Compound  Symmetry  System  Method  Remark  Result
Li3NbO4  I4/mmm  +1.5% biaxial strain in the (110) plane, other dimensions held  r²SCAN+D3(BJ)-ATM  -  energy relative to the unstrained cell 3.491 meV/atom; mean in-plane stress, positive in tension 4.118 GPa
tetragonal GaAl₂P₂As  I-4m2  uniaxially strained by +3% along [110]  PET-MAD-S 1.6 (machine-learned potential)  -  energy relative to the unstrained cell 4.896 meV/atom; uniaxial stress, positive in tension 2.537 GPa
GeSi4C2  R3m  +1.5% biaxial strain in the (0001) plane  r2SCAN  doubtful  energy relative to the unstrained cell 4.019 meV/atom
monoclinic YScN₂  C2  biaxially strained by -1% in the (010) plane  PBEsol  -  energy relative to the unstrained cell 3.515 meV/atom; mean in-plane stress, positive in tension -4.312 GPa